DFT results

With DFT-r2SCAN, we obtain for InSbS4 (space group Imma) a gap slope with pressure of -41.2 meV/GPa, a theoretical gap slope with log volume of 1.68 eV, a theoretical least direct gap slope with log volume of 2.20 eV and a hydrostatic bulk modulus of 40.8 GPa.
Calculations on Zn3FeInO6 (space group No. 160) with r²SCAN+U yield a gap slope with pressure of 17.1 meV/GPa, a theoretical gap slope with log volume of -2.81 eV, a theoretical least direct gap slope with log volume of -2.81 eV, a log moment slope with log volume of 0.11 and a hydrostatic bulk modulus of 164 GPa.
With DFT-r2SCAN, we obtain for orthorhombic praseodymium orthogallate (remark: 4f levels left out) a gap slope with pressure of 64.8 meV/GPa, a theoretical gap slope with log volume of -11.7 eV, a theoretical least direct gap slope with log volume of -9.58 eV and a hydrostatic bulk modulus of 180 GPa.
With r²SCAN+rVV10, we obtain for RbAuBr2Cl (space group C2/m) a gap slope with pressure of -219 meV/GPa, a theoretical gap slope with log volume of 4.31 eV, a theoretical least direct gap slope with log volume of 4.20 eV and a hydrostatic bulk modulus of 19.7 GPa.
With DFT-r2SCAN, we obtain for Ca2ZnAsP (space group No. 11) a gap slope with pressure of -36.7 meV/GPa, a theoretical gap slope with log volume of 2.06 eV, a theoretical least direct gap slope with log volume of 2.06 eV and a hydrostatic bulk modulus of 56.0 GPa.
Calculations on caesium manganese bromide (space group No. 194) with r²SCAN+U+rVV10 yield a gap slope with pressure of -80.3 meV/GPa, a theoretical gap slope with log volume of 1.49 eV, a theoretical least direct gap slope with log volume of 1.42 eV, a log moment slope with log volume of 0.05 and a hydrostatic bulk modulus of 18.6 GPa.
With r²SCAN+rVV10, we obtain for C12H13NO2 (space group No. 4) a gap slope with pressure of -214 meV/GPa, a theoretical gap slope with log volume of 2.08 eV, a theoretical least direct gap slope with log volume of 2.06 eV and a hydrostatic bulk modulus of 9.7 GPa.
Calculations on Ca2CrRuO6 (space group No. 12) with r²SCAN+U yield a gap slope with pressure of -5.0 meV/GPa, a theoretical gap slope with log volume of 0.92 eV, a theoretical least direct gap slope with log volume of 1.29 eV, a log moment slope with log volume of 0.49 and a hydrostatic bulk modulus of 184 GPa.
In the lab, NiFe2O4 (Fd-3m) shows a bulk modulus of 187.7 GPa (polycrystal, 298 K, adiabatic). With r²SCAN+U, we obtain for inverse spinel diiron nickel tetraoxide (space group No. 74) a gap slope with pressure of -8.3 meV/GPa, a theoretical gap slope with log volume of 1.64 eV, a theoretical least direct gap slope with log volume of 0.75 eV, a log moment slope with log volume of 0.14 and a hydrostatic bulk modulus of 198 GPa.
Calculations on BaAuScTe2Se (space group No. 63) with r²SCAN+rVV10 yield a gap slope with pressure of -37.6 meV/GPa, a theoretical gap slope with log volume of 1.88 eV, a theoretical least direct gap slope with log volume of 1.53 eV and a hydrostatic bulk modulus of 50.0 GPa.
With r²SCAN+rVV10, we obtain for Al4SnSe7 (space group Pc) a gap slope with pressure of 8.8 meV/GPa, a theoretical gap slope with log volume of -0.28 eV and a hydrostatic bulk modulus of 32.3 GPa.
Calculations on C6H16N6NiS2 (space group No. 2) with r²SCAN+rVV10 yield a gap slope with pressure of 31.7 meV/GPa, a theoretical gap slope with log volume of -0.45 eV, a theoretical least direct gap slope with log volume of -0.55 eV and a hydrostatic bulk modulus of 14.1 GPa.
With DFT-r2SCAN, we obtain for distrontium titanate (space group No. 14) a gap slope with pressure of 34.9 meV/GPa, a theoretical gap slope with log volume of -2.96 eV, a theoretical least direct gap slope with log volume of -3.75 eV and a hydrostatic bulk modulus of 84.6 GPa.
With DFT-r2SCAN, we obtain for Li2B6O9F2 (space group No. 9) a gap slope with pressure of 95.6 meV/GPa, a theoretical gap slope with log volume of -3.05 eV, a theoretical least direct gap slope with log volume of -3.36 eV and a hydrostatic bulk modulus of 31.9 GPa.
With DFT-r2SCAN, we obtain for Sm2(CN2)3 (space group C2/m) (remark: 4f levels left out) a gap slope with pressure of -0.3 meV/GPa, a theoretical gap slope with log volume of 0.02 eV, a theoretical least direct gap slope with log volume of -0.58 eV and a hydrostatic bulk modulus of 92.0 GPa.
With r²SCAN+rVV10, we obtain for BaLaCuS3 (space group Cmcm) a gap slope with pressure of -13.9 meV/GPa, a theoretical gap slope with log volume of 0.73 eV, a theoretical least direct gap slope with log volume of -0.14 eV and a hydrostatic bulk modulus of 52.8 GPa.
With DFT-r2SCAN, we obtain for Cs2SiH5F (space group No. 107) a gap slope with pressure of 168 meV/GPa, a theoretical gap slope with log volume of -2.93 eV, a theoretical least direct gap slope with log volume of -3.68 eV and a hydrostatic bulk modulus of 17.4 GPa.
Calculations on zircon-type praseodymium vanadate with DFT-r2SCAN (remark: 4f levels left out) yield a gap slope with pressure of 9.0 meV/GPa, a theoretical gap slope with log volume of -1.09 eV, a theoretical least direct gap slope with log volume of -1.09 eV and a hydrostatic bulk modulus of 121 GPa.
Calculations on CaMn3(CO3)4 (space group No. 155) with r²SCAN+U yield a gap slope with pressure of -33.4 meV/GPa, a theoretical gap slope with log volume of 3.32 eV, a theoretical least direct gap slope with log volume of 3.90 eV, a log moment slope with log volume of 0.04 and a hydrostatic bulk modulus of 99.5 GPa.
Calculations on Sr2BiInO6 (space group No. 14) with DFT-r2SCAN yield a gap slope with pressure of 46.6 meV/GPa, a theoretical gap slope with log volume of -6.27 eV, a theoretical least direct gap slope with log volume of -5.52 eV and a hydrostatic bulk modulus of 134 GPa.
With r²SCAN+rVV10, we obtain for Hg2Cd2ZnTe5 (space group I-4m2) a gap slope with pressure of 64.1 meV/GPa, a theoretical gap slope with log volume of -2.86 eV, a theoretical least direct gap slope with log volume of -2.86 eV and a hydrostatic bulk modulus of 44.7 GPa.
With r²SCAN+rVV10, we obtain for In2HfF6 (space group P-3m1) a gap slope with pressure of 416 meV/GPa, a theoretical gap slope with log volume of -5.65 eV, a theoretical least direct gap slope with log volume of -1.07 eV and a hydrostatic bulk modulus of 13.6 GPa.
Calculations on Ag2InGaTe4 (space group No. 82) with r²SCAN+rVV10 yield a gap slope with pressure of 64.0 meV/GPa, a theoretical gap slope with log volume of -3.00 eV, a theoretical least direct gap slope with log volume of -3.00 eV and a hydrostatic bulk modulus of 46.9 GPa.